Simulation summary

Crystal; Space group; Method; Result
magnesium beryllium selenide (MgBe3Se4); I-42m; r²SCAN; computed electronic band gap 3.15 eV
La7AsBr12; R-3; r2SCAN+rVV10; E_form -2.04 eV atom⁻¹
lanthanum silver telluride (LaAgTe2); P2/m; r2SCAN+rVV10 shifted to the HSE06 gap; "computed absorption onset relative to the band gap 0.45 eV; direct optical absorption onset E_onset at 10 μm⁻¹ 2.40 eV; optical absorption coefficient for vertical transitions at a wavelength of 589 nm 3.6 per μm; limiting efficiency of a 0.5-micrometre-thick solar cell based on the direct absorption spectrum 17.9 %"
Ba2BN2Cl; I4_132; r²SCAN; "stiffness coefficient c11 76.9 GPa; stiffness coefficient c12 37.0 GPa; stiffness coefficient c44 12.4 GPa"